Calculated properties

We ran r2SCAN+rVV10 on Cs3AgO2 (space group #58) and found that its elastic modulus c44 is 13.1 GPa, its elastic modulus c55 is 13.3 GPa and its elastic modulus c66 is 17.3 GPa.
When RbV3O8 (space group P21/m) is calculated with r2SCAN, the hole effective mass along [010] is 5.7 m0 and the hole eff. mass (a direction) is 6.3 m0.
When BeTiIrAl (space group #216) is calculated with r2SCAN, the bulk modulus B is 191 GPa.
When TlY2Te4 (space group #166) is calculated with vdW-DF-cx, the total magnetic moment per atom is 0.0 μB/atom.